Calculations on Cs3MoO3H3 (space group R3) with hybrid DFT (HSE06) yield a unit cell volume (hexagonal axes, 30 atoms) of 622.1 Å³ and a volume per atom of 20.74 Å³. Calculations on tetragonal KGdTe₄ (space group P4/nbm, no. 125) with DFT (r2SCAN) yield a unit cell volume of 417.6 Å³ and a number of atoms in the cell of 12. Calculations on C4H12F4O2Se2Sn2 (space group P-1) with r2SCAN+D3(BJ) yield a unit cell volume of 305.9 Å³, a number of formula units Z of 1 and a volume per atom of 11.77 Å³. Calculations on monoclinic MgPdSi₂ (space group P2₁/m, no. 11) with DFT (r2SCAN) yield a unit cell volume of 131.6 Å³ and a number of formula units Z of 2. With DFT (PBEsol), we obtain for tetragonal CdPd₅As (space group P4/mmm, no. 123) a unit cell volume of 110.3 Å³ and a number of atoms in the cell of 7. With PBE+D3(BJ), we obtain for Al4PAs3 (space group Pm) a unit cell volume of 179.9 Å³ and a number of formula units Z of 1. With r2SCAN+rVV10, we obtain for monoclinic Ba₃Ce₂ZrAs₆ (space group C2/m, no. 12) a unit cell volume of 703.9 Å³, a number of atoms in the cell of 24 and a volume per atom of 29.33 Å³. With DFT (r2SCAN), we obtain for tetragonal CuHg₂GaTe₄ (space group I-42m, no. 121) a unit cell volume (Z = 2) of 498.6 Å³. Calculations on trigonal In₂AlP₂As (space group P3m1, no. 156) with DFT (PBEsol) yield a unit cell volume (Z = 1) of 147.1 Å³. With r2SCAN+rVV10, we obtain for orthorhombic TlYbInTe₃ (space group Cmcm, no. 63) a unit cell volume of 802.6 Å³, a number of atoms in the cell of 24 and a volume per atom of 33.44 Å³. With r2SCAN+rVV10, we obtain for orthorhombic Al₂Sn₂O₅ (space group Ccc2, no. 37) a unit cell volume (Z = 4) of 584.3 Å³ and a volume per atom of 16.23 Å³. With B3LYP, we obtain for UN (space group Fm-3m) a unit cell volume of 125.4 Å³ and a number of formula units Z of 4. With DFT (r2SCAN), we obtain for hexagonal YPtSn (space group P-62m, no. 189) a unit cell volume (Z = 3) of 194.8 Å³. With rev-vdW-DF2, we obtain for trigonal Nb₂Re₂S₅Te₃ (space group P3m1, no. 156) a unit cell volume of 245.0 Å³ and a number of formula units Z of 1. With PBE+D3, we obtain for wurtzite-stannite CZTS a unit cell volume of 317.0 Å³, a number of formula units Z of 2 and a volume per atom of 19.81 Å³. With HSE06+D3, we obtain for PbTiO3 (space group R-3) a unit cell volume (hexagonal axes, Z = 6) of 442.2 Å³. With SCAN, we obtain for KMnSb (space group P4/nmm) a unit cell volume of 174.7 Å³, a number of atoms in the cell of 6 and a volume per atom of 29.12 Å³. Calculations on tetragonal Na₆S₂Se (space group I4/mmm, no. 139) with DFT (PBEsol) yield a unit cell volume of 430.8 Å³ and a number of formula units Z of 2. With SevenNet-0 (machine-learned potential), we obtain for Ba2CuWO6 (space group I4/mmm) a unit cell volume (20 atoms) of 282.7 Å³ and a volume per atom of 14.14 Å³. Calculations on monoclinic Ni₂WO₅ (space group P2₁/c, no. 14) with r2SCAN+U yield a unit cell volume (32 atoms) of 336.0 Å³. Calculations on tetragonal Fe₂Co₃Au₃ (space group P4mm, no. 99) with DFT (r2SCAN) yield a unit cell volume (8 atoms) of 110.7 Å³. Calculations on orthorhombic TcPd₉CAs (space group Pmmm, no. 47) with DFT (r2SCAN) yield a unit cell volume of 178.1 Å³ and a number of atoms in the cell of 12. With DFT (r2SCAN), we obtain for ScNbRuRh (space group F-43m) a unit cell volume of 257.1 Å³ and a number of formula units Z of 4. Calculations on eta-W₃Fe₃C with DFT (r2SCAN) yield a unit cell volume (Z = 16) of 1396 Å³ and a volume per atom of 12.46 Å³.